We ran HSE06 on Li2SiS3 (space group Cmc2_1) and found that its unit cell volume (Z = 4) is 468.7 Å³ and its volume per atom is 19.53 Å³.
When the Nb-Pt-Ga compound NbPt6Ga (space group P4/mmm) is calculated with PBEsol, the unit cell volume is 120.8 Å³ and the number of atoms in the cell is 8.
When Ag2TlAsS4 (space group I222) is calculated with r2SCAN, the unit cell volume (Z = 2) is 382.1 Å³.
When Zn4SSe3 (space group R3m) is calculated with LDA+U, the unit cell volume (hexagonal axes) is 502.9 Å³ and the number of atoms in the cell is 24.
We ran r2SCAN on RuIrO4 (space group Cmmm) and found that its unit cell volume is 126.2 Å³ and its number of formula units Z is 2.
We ran PBEsol on the yttrium tantalum oxide Y3TaO7 (space group Cmcm) and found that its unit cell volume (44 atoms) is 570.9 Å³.
We ran HSE06 on LaTaSbO (space group P4/nmm) and found that its unit cell volume (Z = 2) is 170.6 Å³ and its volume per atom is 21.33 Å³.
We ran PBE on hexagonal close-packed rhodium and found that its unit cell volume is 28.23 Å³ and its number of atoms in the cell is 2.